First-principles data

r2SCAN gives Fe3Ni3Ge2 (iron nickel germanide) (space group P-4m2, #115) a site magnetic moment (max.) of 2.99 Bohr magnetons, a net magnetization of 1.14 T, an absolute value of the spin polarization at EF of 31 % and an energy gain of the FM state over the most stable alternative spin configuration of 16.9 meV per magnetic atom. r2SCAN gives calcium azide (Ca(N3)2) (space group Fddd, #70) (gap: own, wavelength: 589, thickness: 500) a calculated absorption onset offset E_onset − Eg of 0.56 eV, a calculated Kane parameter Ep for the transition across the lowest direct bandgap of 0.01 eV, a polarization anisotropy of the absorption onset of 0.13 eV, an absorption coefficient at 589 nm of 0.00 per μm, a maximum theoretical power conversion efficiency (PCE) of a solar absorber layer 500 nm thick of 0.0 % and a n at 589 nm of 2.09.